r²SCAN predicts that tetragonal WTaGe2Si2 [No. 123] has a mean atomic volume of 15 Å³ per atom. r2SCAN+rVV10 predicts that chalcopyrite ZnGeSb2 [I-42d] has an E_f of 0.0 eV per atom. r²SCAN gives tetragonal Sr2LaF7 [No. 79] a net magnetic moment μ of 0.0 Bohr magnetons per atom. r²SCAN predicts that CsTlWO4 [C2/c] has a mean atomic volume of 23 Å³ per atom. r2SCAN+D4 gives monoclinic (PI3)(NH3) [No. 8] a calculated electronic band gap of 1.8 eV. GGA-PBE gives orthorhombic Mg2PtZnIn2 [No. 22] an E_f of -0.3 eV per atom. GGA-PBEsol gives B2 MgY [No. 221] (ε_[110] = +2.4%, uniaxial) (remark: doubtful) a dimensionless electron–phonon coupling λel-ph of 0.499. GGA-PBE gives BaGaGeBi [I4/mmm] a mean atomic volume of 30 Å³ per atom. VASP (RPBE) predicts that Ni3Pd-covered Ni(111) subjected to +2% strain at T = 220 °C has a lowest ΔE for place exchange with the second layer of 0.56 eV, a ΔE_ads(CO) of -1.38 eV, a stretching frequency ν(C–O) for top-site CO of 2037 cm⁻¹ and a surface coverage of adsorbed CO of 0.40 ML. r2SCAN+rVV10 gives Mg(BF4)F [C2/c] a low-frequency dielectric constant of 4. GGA-PBEsol predicts that trigonal B2NP [No. 156] (shear strain of +3.6% between the [11-20] and [1-100] directions) has an incompressibility of 218 GPa. r²SCAN predicts that tetragonal Zr2Ge2SbTe [No. 99] has a r2SCAN resistivity of a square wire of width 8 nm at 300 K of 52.8 μΩ·cm. HSE06 gives CaWN3 [C2/m] a calculated electronic band gap of 1.4 eV. GGA-PBE gives Ag2PdH4 [I4/mmm] a mean atomic volume of 11 Å³ per atom. Experimentally, HfO2 (phase not stated) has an electronic permittivity of 4 (refractive index squared) and a refractive index of 1.95 (infrared). GGA-PBE gives tetragonal HfO2 an average high-frequency dielectric constant of 5.024, a direction-averaged n(0) of 2.241 and a birefringence (ne − no) of -0.119. r2SCAN+rVV10 predicts that trigonal Sn3Se2S4 [No. 164] (temperature: 300) has a lattice thermal conductivity along the most conductive direction at 300 K (dispersion-corrected r2SCAN) of 12.1 W/m-K, a r2SCAN-BTE orientationally averaged lattice thermal conductivity at 300 K in the isotopically pure limit of 8.38 W/m-K, a four-phonon scattering fraction for heat-carrying modes at 300 K from the Boltzmann transport equation with r2SCAN of 4 % and a MFP below which phonons contribute 50% of κ_lat at 300 K (r²SCAN, BTE) of 43.8 nm. r2SCAN+U gives rhombohedral RbK2CoF6 [No. 166] a net magnetic moment μ of 0.0 Bohr magnetons per atom. GGA-PBEsol gives an arsenic dopant on a silicon site (4-fold site) in trigonal PbGeCSi [No. 156] (biaxial ε∥ = -2.4% on (0001), 12.5% As) a cell length a of 3.727 Å, a lattice parameter c of 12.71 Å, a ⟨dNN⟩ (dopant site, 4-fold coordination) of 2.441 Å and a change in average atomic volume of 0.751 %. GGA-PBE gives tetragonal CrNbO4 [No. 109] an E_f of -2.4 eV per atom. HSE06 predicts that PtBr4 [C2/c] has a calculated electronic band gap of 1.8 eV. r²SCAN predicts that orthorhombic K2Pd3O4 [No. 69] has a net magnetic moment μ of 0.0 Bohr magnetons per atom. PBEsol, at 300 K with vibrations predicts that rhombohedral SrTaN2 [No. 166] has a finite-temperature volume V at 300 K (DFT-PBEsol, vibrations included) of 13.06 Å³ per atom. GGA-PBEsol gives Ag2AlInTe4 [I-4] an incompressibility of 47 GPa. MACE-MPA-0+D3(BJ) (machine-learned potential) gives a 2D sheet of 1T-HfS2 (number of layers: 2) an energy of cleavage of 0.4 J m⁻².